Calculated properties

Crystal	Space group	Method	Remark	Net moment [μB per formula unit]
Cu2Ni4(TeO6)(TeO3)2	P-1	r2SCAN+U	-	0.00
L10 CoNi	P4/mmm	r2SCAN meta-GGA	-	2.54
Zr₃W₂Si₃C	P6₃/mcm, #193	r2SCAN meta-GGA	-	0.00
Tl₂CdF₄	P3̄m1, #164	r2SCAN+rVV10	-	0.00
UAsP	P4/nmm, #129	r2SCAN meta-GGA	-	0.00
GaSiTe	P6₃mc, #186	r2SCAN+D4	-	0.00
Co3Ni3GeSi5	Pmm2	revTPSS	another spin order may be lower	1.41
HgCdZn	I4mm, #107	r2SCAN meta-GGA	-	0.00
CaMg₂Te₃	Pnma, #62	r2SCAN meta-GGA	-	0.00
CsNd₂Ag₃Te₅	Cmcm, #63	r2SCAN+rVV10	4f moments left out	0.00
MnPdGe	P6̄2m, #189	r2SCAN meta-GGA	-	3.52
PtAu₂O₅	P1̄, #2	r2SCAN meta-GGA	the magnetic order is undecided	0.03
Al2SbAs	C2	r2SCAN+rVV10	-	0.00
PdCoNi₆	P4/mmm, #123	WC	-	5.84
Lu₅Si₆O₁₇I₅	Fmmm, #69	r2SCAN+rVV10	-	0.00
Ba2Sr(BO3)2	C2/m	r2SCAN meta-GGA	-	0.00
K5Na5Ga2O8	P21	r2SCAN meta-GGA	-	0.00
Bi₈Al₇Cr(BO₃)₁₆	P1, #1	r2SCAN meta-GGA	the magnetic order is undecided	3.00
Y₂B₃C₅	Amm2, #38	GGA-PBEsol	-	0.00
PdCo3	P-6m2	r2SCAN meta-GGA	-	5.73
NaScSn	P4/nmm	r2SCAN meta-GGA	-	0.00
Be₄PaN₄	I4/m, #87	r2SCAN meta-GGA	the magnetic order is undecided	0.77
Mn₂ScO₄F	R3̄m, #166	r2SCAN+U	-	0.00
Ag₂HgRhF₈	P2/m, #10	r2SCAN meta-GGA	-	1.00
Sc₂MoB₆	P6/mmm, #191	GGA-PBEsol	-	0.00
Na₅AgTe₃	P3m1, #156	r2SCAN+rVV10	-	0.00
Fe₇Ni₃	C2/m, #12	r2SCAN meta-GGA	-	22.08
SrRu₂O₆	P3̄1m, #162	r2SCAN meta-GGA	-	0.00
Sc4Mg3Zn	P4/mmm	r2SCAN meta-GGA	the magnetic order is undecided	0.00
EuHBr	P4/nmm, #129	r2SCAN meta-GGA	-	7.00
WCoSi	Ama2	r2SCAN meta-GGA	-	0.00
VPt₂Al	Fm3̄m, #225	AM05	another spin order may be lower	1.78